Pd6InGe in P4/mmm
functional: DFT-r2SCAN
In-site Vzz: 1.20 ×10²¹ V/m²
In quadrupolar asymmetry parameter ηQ: 0.00
magnitude of the In quadrupole coupling constant: 22.4 MHz
highest In NQR frequency: 3.74 MHz
Ge-site Vzz: -0.59 ×10²¹ V/m²
Ge quadrupolar asymmetry parameter ηQ: 0.00